DFT results

Compound  Space group  Case  Theory  Remark  Result  lab value
AlIrRuSc  F-43m  -  r2SCAN  -  wavelength at the reflectance minimum 450 nm; reflectivity at the dip 31 %  -
NpRbS2  R-3m  -  r2SCAN+rVV10  -  VBM-referenced center of mass of the occupied S 3p partial DOS -3.30 eV  -
Ti7Pb24GeO40  P1  -  r2SCANh  -  ΔH_f -1.87 eV atom⁻¹  -
Cu2ScLaO4  P-3m1  -  DSH  -  calculated direct gap E_g,dir 4.483 eV  -
La5B4N9  Pbcm  -  r2SCAN with spin–orbit coupling  -  intrinsic a-axis conductivity per unit relaxation time (σ_a/τ) at T = 900 K 0.00024 ×10¹⁸ per Ω m s; conductivity-to-relaxation-time ratio (undoped, b direction, 900 K) 0.00040 ×10¹⁸ per Ω m s; undoped conductivity σ along lattice vector c divided by scattering time τ at 900 K 0.00069 ×10¹⁸ per Ω m s  -
Ag2Cs4AsP  Amm2  -  HSE06  -  calculated direct gap E_g,dir 1.655 eV; directionally averaged hole effective mass (harmonic mean) 1.195 m0  -
RbCdInI4  P21/m  -  r2SCAN+rVV10  -  electron occupation of the 4p subshell per rubidium atom 6.0; VBM-referenced center of mass of the occupied Rb 4p partial DOS -10.28 eV; electron occupation of the 4d subshell per cadmium atom 10; VBM-referenced center of mass of the occupied Cd 4d partial DOS -7.99 eV; electron occupation of the 5s subshell per indium atom 2.0; VBM-referenced center of mass of the occupied In 5s partial DOS -2.50 eV  -
chalcopyrite AlCuS2  I-42d  under biaxial strain of -2% in the (110) plane  PBEsol  -  calculated direct gap E_g,dir 1.729 eV  unstrained AlCuS2 (chalcopyrite, I-42d): band gap 3.35 eV
Lu2B3C  Imm2  -  HSE06  -  ΔH_f -0.59 eV atom⁻¹  -
FeCo2GeO6  R3  -  r2SCAN+U and HSE06  -  maximum longitudinal piezoelectric stress coefficient 0.81 C m⁻²; largest longitudinal piezoelectric charge coefficient 4.6 pC/N; maximum piezoelectric strain constant in shear 9.4 pC/N; absolute value of the hydrostatic piezoelectric modulus d_h 0.7 pC/N; largest longitudinal open-circuit electric field per unit uniaxial stress 38.7 mV m/N; highest thickness coupling coefficient k_t² 1.6 %  -
SrMn2P4O14  P-1  temp. 600 K  r2SCAN+U  -  50% quantile of the κ_L-weighted phonon frequency distribution 66 cm-1; 90% quantile of the κ_L-weighted phonon frequency distribution 424 cm-1  -
Pd12NbCa3  P4/mmm  -  r2SCAN  -  electron occupation of the 4d subshell per niobium atom 3.9; centre of gravity of the occupied Nb 4d states with respect to the Fermi energy -3.34 eV; electron occupation of the 4d subshell per palladium atom 9.4; centre of gravity of the occupied Pd 4d states with respect to the Fermi energy -2.54 eV  -
Ir4ScMg  F-43m  +1% axial strain in the [111] direction  PBEsol  -  density of states within about 0.2 eV of the Fermi energy 0.895 states/eV per atom; energy difference ΔE with respect to the unstrained lattice 1.475 meV atom⁻¹; uniaxial stress (tension positive) 2.898 GPa  -
a-Zn0.61In0.33W0.06O1.29  -  -  r2SCAN+rVV10  a learned potential made the glass  constant-volume specific heat (harmonic approximation, 500 K) 0.476 J/g·K; constant-volume specific heat (harmonic approximation, 600 K) 0.488 J/g·K  -
Cu2SiSeTe2  Cmc21  -  HSE06  -  calculated band gap 1.02 eV  -
ZnZr2  I4/mmm  -  LDA  -  calculated band gap 0.00 eV  -